formula & space group & theory & remark & result \\
\hline
HfIr2Sn2Sb & P3m1 & r²SCAN & - & volume of the unit cell (18 atoms) 381.6 Å³; volume per atom 21.20 Å³ \\
TlCdO2 & P4/mmm & r²SCAN & - & volume of the unit cell 58.40 Å³; number of formula units Z 1 \\
tetragonal ZnBeTe$_2$ & I$\bar{4}$2d & r²SCAN & - & volume of the unit cell 406.7 Å³; number of formula units Z 4; volume per atom 25.42 Å³ \\
hexagonal Ti$_4$CdSnC$_2$ & P$\bar{6}$m2 & PET-OMAD-S (machine-learned potential) & - & volume of the unit cell (8 atoms) 116.4 Å³; volume per atom 14.55 Å³ \\
hexagonal cobalt cyanamide & P6$_3$/mmc & r²SCAN & - & volume of the unit cell (8 atoms) 81.36 Å³ \\
Cs2MgI2Br2 & I4/mmm & r²SCAN & - & volume of the unit cell (14 atoms) 611.1 Å³ \\
Sc3Zn & I4/mmm & r²SCAN & - & volume of the unit cell (Z = 2) 170.5 Å³; volume per atom 21.31 Å³ \\
monoclinic ordered Cd$_{0.375}$Zn$_{0.625}$S$_{0.625}$Se$_{0.375}$ & Cm & GGA-PBE & - & volume of the unit cell (32 atoms) 753.4 Å³ \\
Hf2Ir & I4/mcm & GGA-PBEsol & - & volume of the unit cell 232.3 Å³; number of atoms in the cell 12; volume per atom 19.36 Å³ \\
BaSrLa2O4 & P4/mmm & r²SCAN & - & volume of the unit cell 143.7 Å³; number of formula units Z 1; volume per atom 17.96 Å³ \\
rhombohedral Ca$_2$MnCl$_6$ & R$\bar{3}$ & r2SCAN+rVV10 & - & volume of the unit cell (hexagonal axes) 693.3 Å³; number of formula units Z 3 \\
hexagonal SrMg$_3$Ag$_2$ & P6/mmm & r²SCAN & - & volume of the unit cell (Z = 1) 145.0 Å³; volume per atom 24.16 Å³ \\
TaCrN2 & P3m1 & GGA-PBEsol & - & volume of the unit cell 45.65 Å³; number of atoms in the cell 4 \\
tetragonal NbMo$_4$ & I4/m & SevenNet-0 (machine-learned potential) & - & volume of the unit cell 163.7 Å³; number of atoms in the cell 10 \\
Mg4Pt4Ga & I4/mmm & GGA-PBE & - & volume of the unit cell 292.7 Å³; number of atoms in the cell 18 \\
monoclinic Al$_5$GaS$_6$ & Cm & rev-vdW-DF2 & - & volume of the unit cell 526.6 Å³; number of formula units Z 2; volume per atom 21.94 Å³ \\
tetragonal Pb$_4$SnTe$_5$ & I4/mmm & GGA-PBEsol & - & volume of the unit cell 659.7 Å³; number of atoms in the cell 20 \\
Ba4Mo14N21 & P-6 & r²SCAN & - & volume of the unit cell 481.3 Å³; number of formula units Z 1 \\
B4MnMo & Pmmm, orthorhombic & GGA-PBEsol & - & volume of the unit cell (6 atoms) 48.65 Å³ \\
rhombohedral Sr$_2$GaAl & R3m & optB88-vdW & - & volume of the unit cell (hexagonal axes) 421.9 Å³; number of formula units Z 3 \\
trigonal Ba$_3$La$_6$CoIr$_2$ & P$\bar{3}$1m & MACE-MPA-0 (machine-learned potential) & - & volume of the unit cell (12 atoms) 469.8 Å³ \\
CuGeBi & F-43m & LDA & - & volume of the unit cell 250.2 Å³; number of atoms in the cell 12 \\
chalcopyrite CuTlSe$_2$ & - & GGA-PBEsol & - & volume of the unit cell (16 atoms) 402.0 Å³ \\
cubic copper(II) aluminate & Fd$\bar{3}$m & GGA-PBEsol & not the ground state & volume of the unit cell (56 atoms) 528.4 Å³; volume per atom 9.436 Å³ \\
orthorhombic CdZn$_3$SeTe$_3$ & Amm2 & r2SCAN+SOC & - & volume of the unit cell 458.0 Å³; number of formula units Z 2 \\
tetragonal AlNiCu$_4$ & P4/mmm & LDA & doubtful: it relaxed to a cell whose proportions differ from the given one's by over 8% & volume of the unit cell 67.66 Å³; number of atoms in the cell 6 \\
orthorhombic Nb$_6$W$_5$Fe & Immm & r²SCAN & - & volume of the unit cell (Z = 2) 396.5 Å³ \\
tetragonal NaInGe & P4/nmm & r²SCAN & - & volume of the unit cell (Z = 2) 150.9 Å³ \\
WC & P63mc & GGA-PBEsol & - & volume of the unit cell (8 atoms) 99.35 Å³; volume per atom 12.42 Å³ \\
tetragonal K$_2$SeCl$_2$Br$_4$ & I4/m & TM & - & volume of the unit cell 521.1 Å³; number of formula units Z 2; volume per atom 28.95 Å³ \\
trigonal LiYSTe & P3m1 & r²SCAN & - & volume of the unit cell (4 atoms) 106.7 Å³ \\
cubic double perovskite strontium aluminum niobate & - & TM & - & volume of the unit cell 473.4 Å³; number of atoms in the cell 40 \\